Computed values

compound  symmetry  system  theory  perpendicular strain ε⊥ along the (0001) normal [%]
Ni3C  R-3c  +1.2% biaxial strain in the (0001) plane  r²SCAN  -1.302